Computed values

crystal, symmetry, system, measured, theory, remark, result
Ba2CaMoO6, Fm-3m, "V_O defect, at the allowed chemical potentials that minimize its formation energy", -, r²SCAN with HSE06 band edges, "further charges may be stable; The perfect crystal gains by a distortion that a defect or a carrier set off in another calculation, so it is probably unstable at 0 K, and these numbers are for the undistorted form", defect formation energy at mid-gap -2.07 eV
Ba3In2O6(001) [I4/mmm] with a K2PdCl6(100) [Fm-3m] overlayer, -, -, -, r²SCAN+rVV10, -, W_sep 0.31 J m⁻²; shortest distance across the interface 2.67 angstrom; interface dipole potential 0.38 eV
CoMoTe4, P63/mmc, -, -, r²SCAN+rVV10, -, average volume per atom 24.4 Å^3/atom
Mg3Au2Zn, Cmmm, -, -, r²SCAN, -, 11 component of the elastic stiffness tensor in Voigt notation 138 GPa; 12 component of the elastic stiffness tensor in Voigt notation 26.3 GPa; 13 component of the elastic stiffness tensor in Voigt notation 72.8 GPa; 22 component of the elastic stiffness tensor in Voigt notation 135 GPa; 23 component of the elastic stiffness tensor in Voigt notation 70.5 GPa; 33 component of the elastic stiffness tensor in Voigt notation 99.7 GPa
lead(II) selenite (PbSeO3), P21/m, -, band gap = 3.17 eV, HSE, -, theoretical minimum direct energy gap 4.12 eV; theoretical E_g (with SOC) 3.83 eV; theoretical spin-orbit-corrected direct band-gap energy 3.83 eV
LaNiGe, P63/mmc, "neutral V_Ni defect, 24-atom supercell, elemental reference states", -, PET-OMat-S (machine-learned potential), -, formation energy 0.97 eV
Ir2CrGa, P4/mmm, -, -, r²SCAN, -, theoretical E_g 0.00 eV
AgZn2InS4, I-42m, -, -, HSE, -, ΔH_f -0.75 eV per atom
EuMgNiH4, P213, -, -, r²SCAN, -, ΔH_f -0.49 eV per atom
SrRh4Si3, P4/mmm, -, -, r²SCAN, -, ΔH_f -0.91 eV per atom
Cu2Al2SeSTe2, C2, -, -, MACE-MPA-0+D3(BJ) (machine-learned potential), without LO-TO splitting, maximum zone-center phonon frequency (no LO-TO splitting) 370 cm-1
Ru2TaSn, I4/mmm, -, -, r²SCAN, -, density of states at the Fermi energy including spin-orbit interaction 0.34 per eV per atom